First-principles data

Formula & Symmetry & Theory & High-energy cut-off of the phonon spectrum [meV] \\
\hline
Au$_4$Mg$_2$YZr & P4/mmm & PBEsol with spin–orbit coupling & 31 \\
TlBi2 & P6/mmm & PBEsol with spin–orbit coupling & 10 \\